Simulation summary

RbK2InP2 in Ibam
functional: r²SCAN+rVV10
formation energy per atom: -0.51 eV per atom